Calculated properties

CoTi$_{5}$Zn$_{4}$ (space group P4/mmm, no. 123) was studied in DFT-r2SCAN, where its conventional cell volume equals 147.1 Å³ and its number of atoms in the cell equals 10.

cesium tetrafluoroborate (space group F$\bar{4}$3m, no. 216) was studied in r2SCAN0, where its conventional cell volume (24 atoms) equals 445.9 Å³ and its volume per atom equals 18.58 Å³.

Within DFT-r2SCAN, Ag$_{2}$BeSe$_{4}$Sn (space group I$\bar{4}$2m, no. 121) is found to have a conventional cell volume (16 atoms) of 391.4 Å³.

CdGeRb$_{2}$Se$_{4}$ (space group I$\bar{4}$2m, no. 121) was studied in DFT-r2SCAN, where its volume of the conventional unit cell (Z = 2) equals 479.4 Å³.

OTeZr (space group P4/nmm, no. 129) was studied in SevenNet-0+D3(BJ) (machine-learned potential), where its unit-cell volume (Z = 2) equals 115.0 Å³ and its volume per atom equals 19.17 Å³.

Within DFT-r2SCAN, Li$_{6}$NaO$_{8}$RbSi$_{2}$ (space group C2/m, no. 12) is found to have a cell volume V of 765.4 Å³ and a number of formula units Z of 4.

Ta2WIr (space group Fm-3m) was studied in AM05, where its unit-cell volume equals 256.7 Å³ and its number of formula units Z equals 4.

Within DFT-r2SCAN, Ag$_{3}$Mo$_{2}$Ru$_{3}$ (space group Amm2, no. 38) is found to have a volume of the conventional unit cell of 246.8 Å³, a number of formula units Z of 2 and a volume per atom of 15.42 Å³.